Simulation summary

pyrochroite MnH2O2 (P-3m1) by rev-vdW-DF2 (remark: not the ground state) -> volume of the conventional unit cell (5 atoms) 44.19 Å³
Ag$_8$In$_2$Sn (C2/m) by PET-MAD-S 1.6 (machine-learned potential) -> volume of the unit cell (22 atoms) 414.3 Å³
BaInSnH (P3m1) by mBEEF -> cell volume V 108.8 Å³, number of atoms in the cell 4
CuPt-type In$_{0.5}$Al$_{0.5}$P by GFN1-xTB (tight binding) -> unit cell volume (hexagonal axes, 12 atoms) 285.5 Å³
BiBe26Se27 (F-43m) by HSEsol -> unit cell volume 3745 Å³, number of formula units Z 4, volume per atom 17.34 Å³
Mn$_3$FeAl$_4$ (P4/mmm) by DFT (PBEsol) -> cell volume V 97.75 Å³, number of atoms in the cell 8
Ca$_4$Ru$_4$BC$_3$ (I4mm) by DFT (PBEsol) -> volume of the conventional unit cell (Z = 2) 450.2 Å³, volume per atom 18.76 Å³
C15 NbCr2 (Fd-3m) by SevenNet-0 (machine-learned potential) -> unit cell volume 337.5 Å³, number of formula units Z 8
Re$_2$SeTe$_3$ (P-1) by rVV10 -> volume of the conventional unit cell 306.9 Å³, number of formula units Z 2
ordered Ba$_{0.2}$Sr$_{0.8}$ (R-3m) by r2SCAN meta-GGA -> unit cell volume (hexagonal axes, 15 atoms) 876.0 Å³, volume per atom 58.40 Å³
LiN$_3$ (lithium azide) (R-3m) by r2SCAN meta-GGA -> cell volume V (hexagonal axes, 12 atoms) 131.2 Å³
Rb$_3$NbCO$_8$ (Cm) by r2SCAN meta-GGA -> unit cell volume (26 atoms) 451.3 Å³
Cs$_4$MgBi$_2$ (P2$_1$/c) by r2SCAN meta-GGA -> cell volume 753.8 Å³, number of formula units Z 2
RuAu$_3$ (P-6m2) by DFT (PBEsol) -> cell volume 64.68 Å³, number of formula units Z 1, volume per atom 16.17 Å³
InAl3N3As (Pm) by DFT (PBEsol) -> volume of the unit cell (Z = 1) 112.9 Å³
CuPt-type InGaP$_2$ by PET-MAD-S 1.6 (machine-learned potential) -> volume of the conventional unit cell (hexagonal axes) 275.4 Å³, number of formula units Z 3, volume per atom 22.95 Å³
InSb (indium(III) antimonide) (P-6m2) by mBEEF -> unit cell volume (Z = 1) 52.03 Å³
CaCl2 (R-3m) by MACE-MPA-0+D3(BJ) (machine-learned potential) -> volume of the unit cell (hexagonal axes, Z = 3) 242.2 Å³
WSeO$_6$ (P4cc) by PET-OMAD-S (machine-learned potential) -> volume of the unit cell (16 atoms) 202.3 Å³
HfO2 (P42/nmc) by r2SCAN meta-GGA -> volume of the unit cell (6 atoms) 65.61 Å³, volume per atom 10.93 Å³
ordered Zr$_{0.5}$Ti$_{0.5}$Se$_2$ (P2/m) by HSE06+D3(BJ) -> unit cell volume (6 atoms) 132.1 Å³, volume per atom 22.01 Å³
Na$_2$WO$_4$ (disodium tungstate) (Fddd) by r2SCAN meta-GGA -> unit cell volume (Z = 8) 845.6 Å³
Bi$_4$Te$_2$S (C2/m) by GFN1-xTB (tight binding) (remark: doubtful: it relaxed to a cell whose proportions differ from the given one's by over 8%) -> volume of the unit cell 405.0 Å³, number of atoms in the cell 14
ScHf$_3$N$_5$ (Cm) by r2SCAN meta-GGA -> unit cell volume 231.7 Å³, number of atoms in the cell 18
BeAg2Br4 (I-42m) by PET-OMAD-S (machine-learned potential) -> cell volume (Z = 2) 395.2 Å³
GeCPH$_6$Cl$_3$ (P1) by r²SCAN+rVV10 -> unit cell volume (Z = 1) 178.6 Å³, volume per atom 14.88 Å³
ZrSe$_2$I$_2$ (P-1) by PET-OMat-S+D3(BJ) (machine-learned potential) -> unit cell volume (Z = 2) 308.1 Å³
LaAlHfO$_5$ (C2/c) by r2SCAN meta-GGA -> unit cell volume 419.3 Å³, number of formula units Z 4, volume per atom 13.10 Å³
Mg$_2$MoO$_4$ (P4$_1$22) by r²SCAN+U -> unit cell volume 315.3 Å³, number of atoms in the cell 28
MgZnO2 (Cm) by r2SCAN meta-GGA -> cell volume V 283.3 Å³, number of atoms in the cell 24, volume per atom 11.81 Å³
ordered PbS$_{0.5}$Se$_{0.5}$ (R-3m) by DFT-LDA -> unit-cell volume (hexagonal axes) 309.1 Å³, number of atoms in the cell 12
TaVO$_5$ (Pnma) by r²SCAN+U+rVV10 -> volume of the conventional unit cell 457.8 Å³, number of atoms in the cell 28, volume per atom 16.35 Å³